DFT results

According to r2SCAN, the 121Sb Mössbauer spectrum of LiSbSiO5 (C2/c) has a Sb IS vs. InSb of 9.59 mm/s, a nuclear quadrupole coupling constant of antimony of 2.86 mm/s, a Sb-site Vzz of -6.52 ×10²¹ V/m² and a Sb quadrupolar asymmetry parameter ηQ of 0.80.

According to r2SCAN, the 121Sb nuclear gamma resonance (NGR) spectrum of Fr2Ga2Sb2O7 (P-3m1) has a Sb IS vs. InSb of -1.23 mm/s, a nuclear quadrupole coupling constant of antimony of 13.99 mm/s, a Sb-site Vzz of -31.9 ×10²¹ V/m² and a Sb quadrupolar asymmetry parameter ηQ of 0.00.

At the r2SCAN level, the 121Sb nuclear gamma resonance (NGR) spectrum of Au3In2Sb2 (C2/m) shows a Sb IS vs. InSb of -1.32 mm/s, a nuclear quadrupole coupling constant of antimony of -4.69 mm/s, a Sb-site Vzz of 10.7 ×10²¹ V/m² and a Sb quadrupolar asymmetry parameter ηQ of 0.56.

According to r2SCAN+rVV10, the 121Sb Mössbauer spectrum of Sr3SbAs2 (P-62m) has a Sb IS vs. InSb of 0.57 mm/s, a nuclear quadrupole coupling constant of antimony of -19.23 mm/s, a Sb-site Vzz of 43.9 ×10²¹ V/m² and a Sb quadrupolar asymmetry parameter ηQ of 0.00.

At the r2SCAN level, the 121Sb nuclear gamma resonance (NGR) spectrum of Pb2GdSbO6 (C2/m) shows a Sb IS vs. InSb of 8.18 mm/s, a nuclear quadrupole coupling constant of antimony of 2.53 mm/s, a Sb-site Vzz of -5.77 ×10²¹ V/m² and a Sb quadrupolar asymmetry parameter ηQ of 0.16.

According to r2SCAN+rVV10, the 121Sb Mössbauer spectrum of BaIn2Sb2 (R-3m) has a Sb IS vs. InSb of 0.57 mm/s, a nuclear quadrupole coupling constant of antimony of 6.02 mm/s, a Sb-site Vzz of -13.7 ×10²¹ V/m² and a Sb quadrupolar asymmetry parameter ηQ of 0.00.